{"compound": "Ti4Ni3Rh2", "space_group": "C2/m", "method": "r2SCAN", "plasma energy [eV]": 2.66, "root mean square (RMS) electron velocity on the Fermi surface [×10⁵ m/s]": 2.13, "figure of merit ρ_0λ [×10⁻¹⁶ Ω m²]": 16.9, "smallest intraband plasma frequency [eV]": 2.33, "max. plasma freq. [eV]": 3.09, "product of bulk resistivity and mean free path (ρ_0λ) along the optimal axis [×10⁻¹⁶ Ω m²]": 12.7}